WC-type molybdenum monocarbide, at 300 K by r2SCAN meta-GGA => median free path (heat carriers) 300 nm, median speed (heat carriers) 4.9 km/s, median lifetime (heat carriers) 56 ps
YGe3 (No. 63), at 2 GPa by HSE06 hybrid DFT => density of states within about 0.2 eV of the Fermi level 0.289 states/eV per atom, shear modulus (Hill average) 63.08 GPa, Young's modulus (Hill average) 153.1 GPa, Poisson's ratio (Hill average) 0.214, longitudinal speed of sound in a polycrystal 5.222 km/s, transverse speed of sound in a polycrystal 3.151 km/s
Bi2AgF8 (No. 12) by HSE06 hybrid DFT => electronic permittivity 3.58, refractive index 1.89, birefringence 0.465, reflectance below the gap 0.095, electronic polarisability 16.3 Å³ per formula unit
Tl3Fr2F5 (No. 12) by r2SCAN meta-GGA => energy above hull 43 meV/atom, density 7.71 g/cm³, formation energy with spin-orbit coupling -2.143 eV/atom
Ta2HfC3 (No. 71) by r2SCAN meta-GGA => phonon energy below which half of the resistivity at 77 K lies 14 meV
Sc4InGeC2 (P-6m2) by DFT (PBEsol) => density of states within about 0.2 eV of the Fermi level 0.486 states/eV per atom, shear modulus (Hill average) 63.49 GPa, Young's modulus (Hill average) 156.7 GPa, elastic constant C11 195.8 GPa, elastic constant C12 63.22 GPa, elastic constant C13 42.48 GPa
GaPtNiLa (No. 160) by DFT (PBEsol) => lowest optical phonon at the zone centre (negative if imaginary) 84.80 cm⁻¹
Ta2SnIn2Rb4O12 (No. 164) by G0W0 with spin-orbit coupling => computed band gap 5.09 eV